DFT results

mBEEF gives BaInSnH (space group No. 156) a volume of the conventional unit cell of 108.8 Å³ and a number of formula units Z of 1.
optB88-vdW predicts that SnSeTe (space group P-3m1) has a unit-cell volume (6 atoms) of 177.3 Å³.